DFT results

At the DFT-LDA level, OsMgO<sub>3</sub> (#148) shows a net magnetic moment of 0.06 μB per formula unit.
At the r2SCAN meta-GGA level, TiNb<sub>2</sub>HfO<sub>8</sub> (#35) (remark: another spin order may be lower) shows a total magnetic moment of 2.00 μB per formula unit.
According to r2SCAN meta-GGA, Co<sub>6</sub>Fe<sub>5</sub>TiDy (#44) (remark: 4f moments left out) has a total moment μ<sub>tot</sub> of 20.92 μB per formula unit.
According to r2SCAN meta-GGA, In<sub>4</sub>CoSr (#63) has a total magnetic moment of 0.00 μB/formula unit.
According to rMS-RPBEl, Al<sub>2</sub>NiCuCo<sub>4</sub> (#65) (remark: another spin order may be lower) has a magnetic moment of 5.80 μB per formula unit.
At the DFT (PBE) level, MgAgGe (P4/nmm) shows a net magnetic moment of 0.00 μB/formula unit.
According to r2SCAN meta-GGA, RuMnTi<sub>2</sub> (#123) has a magnetic moment of 0.56 μB/formula unit.
At the r2SCAN meta-GGA level, SrAl2Si2 (P-3m1) shows a net moment per formula unit of 0.00 μB.
At the r2SCAN meta-GGA level, CoS (#186) shows a magnetic moment of 0.00 μB per formula unit.
According to SCAN, Ga<sub>2</sub>Co<sub>4</sub>NbTa (#123) (remark: another spin order may be lower) has a total spin moment of 4.0 μB per formula unit.
According to r2SCAN meta-GGA, CsGaO2 (C2/c) has a magnetic moment of 0.00 μB/formula unit.
According to DFT (PBEsol), Ni<sub>2</sub>Co<sub>4</sub>Fe<sub>6</sub>Mn<sub>3</sub> (#2) (remark: doubtful; another spin order may be lower) has a net magnetic moment of 12.02 μB per formula unit.